DFT results

Cu2MgSnTe4 in No. 121 by PBEsol → net moment per formula unit 0.00 μB
FeNiAs in P-62m by PBEsol (remark: not the ground state) → net moment per formula unit 1.36 μB
Fe2Pt3Al in Cmmm by r2SCAN → net moment per formula unit 7.15 μB
CuZnO2 in No. 156 by LDA → net moment per formula unit 0.00 μB
L10 PtNi by SCAN → net moment per formula unit 1.34 μB
cubic zirconium pyrovanadate in No. 205 by r²SCAN+U → net moment per formula unit 0.00 μB
NdAlTeO6 in No. 149 by r²SCAN+rVV10 (remark: 4f moments left out) → net moment per formula unit 0.00 μB
NaNiMnO4 in No. 166 by r2SCAN → net moment per formula unit 0.00 μB
CsLaHf2S6 in No. 162 by r2SCAN → net moment per formula unit 0.00 μB
Rb2VMo3O12 in No. 5 by PBE+U (remark: another spin order may be lower) → net moment per formula unit 1.01 μB
Fe8Ga3Al in Imm2 by r2SCAN → net moment per formula unit 20.30 μB
orthorhombic lutetium molybdate by HSE06 → net moment per formula unit 0.00 μB
disodium hexachloropalladate (Na2PdCl6) in No. 162 by r²SCAN+rVV10 → net moment per formula unit 0.00 μB
PdCo3 in No. 221 by r2SCAN → net moment per formula unit 6.08 μB
Cs3SbSe4 in No. 217 by r²SCAN+rVV10 → net moment per formula unit 0.00 μB
calcium wolframate (CaWO4) in No. 15 by r2SCAN → net moment per formula unit 0.00 μB